At the r2SCAN+rVV10 level, the YTaO4(010)/Nb(110) interface (remark: this method failed a lab check: a work of adhesion's change between two substrates) shows a work of separation (WoS) of 1.62 J m⁻², an adhesion work (no more than twice the surface energy of the metal) of 1.62 J m⁻² and an angle of contact of 110 °.